First-principles data

1. TaMoN2 in P-6m2: DFT (LDA) electronic density of states near the Fermi level (within about 0.2 eV) 0.442 states/eV per atom, average Fermi velocity 4.911 10⁵ m/s
2. KSSbSe2 in No. 4: r2SCAN+rVV10 formation energy -0.61 eV atom⁻¹
3. AlFe2O6Sc in No. 146: DFT-PBEsol maximum local spin moment 3.594 Bohr magnetons
4. AcLa2NpO8 in No. 11: DFT-r2SCAN average volume per atom 16.9 Å^3/atom